When PdNF [P-1] is calculated with r2SCAN+rVV10, the unit cell volume is 81.60 Å³ and the number of atoms in the cell is 6. We ran SCAN on SrPbHf2O6 [P4/mmm] and found that its unit cell volume is 137.4 Å³ and its number of atoms in the cell is 10. When Ta3Hg [Pm-3m] is calculated with PET-OMAD-S (machine-learned potential), the unit cell volume (4 atoms) is 71.11 Å³ and the volume per atom is 17.78 Å³. When Be2MgO8P2 [C2] is calculated with HSE06, the unit cell volume is 280.5 Å³ and the number of formula units Z is 2. We ran r2SCAN on ordered In0.5Al0.5Sb [R3m] and found that its unit cell volume (hexagonal axes, 12 atoms) is 386.5 Å³. When C4H6N10 [P21/c] is calculated with r2SCAN+rVV10, the unit cell volume (Z = 2) is 351.6 Å³. We ran MACE-MPA-0 (machine-learned potential) on GaInN2 [P3m1] and found that its unit cell volume is 55.32 Å³ and its number of formula units Z is 1. We ran HSE06 on GdSiZn [P-6m2] and found that its unit cell volume (3 atoms) is 60.85 Å³ and its volume per atom is 20.28 Å³. We ran r2SCAN-L on WMoSi4 [P4/nmm] and found that its unit cell volume (12 atoms) is 162.0 Å³. We ran r2SCAN on Mo6VW5 [Immm] and found that its unit cell volume (24 atoms) is 373.4 Å³. We ran SevenNet-l3i5 (machine-learned potential) on CaF2 [Fm-3m] and found that its unit cell volume (Z = 4) is 167.4 Å³. When Ge2Te6Zn3 [P3m1] is calculated with r2SCAN+rVV10, the unit cell volume is 309.2 Å³ and the number of formula units Z is 1. We ran r2SCAN+rVV10 on GeMo2Ni2Si3 [P4mm] and found that its unit cell volume is 102.4 Å³ and its number of formula units Z is 1. When Cu2MnPt2 [R-3m] is calculated with HISS (remark: not the ground state), the unit cell volume (hexagonal axes) is 212.6 Å³, the number of atoms in the cell is 15 and the volume per atom is 14.17 Å³. We ran r2SCAN on Ag3O4P [R3c] and found that its unit cell volume (hexagonal axes) is 655.8 Å³ and its number of formula units Z is 6. We ran PBE on ordered Ga0.75Al0.25P0.5As0.5 [Amm2] and found that its unit cell volume is 355.5 Å³ and its number of atoms in the cell is 16. When AgAl3Mn2 [P4/mmm] is calculated with WC, the unit cell volume is 82.91 Å³ and the number of formula units Z is 1. We ran HISS on CaRaSe2 [R-3m] and found that its unit cell volume (hexagonal axes, Z = 3) is 389.6 Å³. We ran PW91 on CsCl-type RuSi [Pm-3m] and found that its unit cell volume (2 atoms) is 25.52 Å³. When gamma'-CMo is calculated with r2SCAN, the unit cell volume is 83.60 Å³ and the number of atoms in the cell is 8. We ran PBE on Ba5Ni5Sb [P-6m2] and found that its unit cell volume is 303.5 Å³ and its number of atoms in the cell is 11. We ran PET-OMAD-S+D3(BJ) (machine-learned potential) on AlGaN2 [R-3m] and found that its unit cell volume (hexagonal axes) is 104.2 Å³ and its number of formula units Z is 3. We ran r2SCAN+rVV10 on ordered Mg0.25Cd0.75S [P-43m] and found that its unit cell volume is 195.0 Å³, its number of atoms in the cell is 8 and its volume per atom is 24.37 Å³. When Nb2FeNi9 [P4/mmm] is calculated with MACE-MPA-0 (machine-learned potential), the unit cell volume (Z = 1) is 145.7 Å³ and the volume per atom is 12.14 Å³.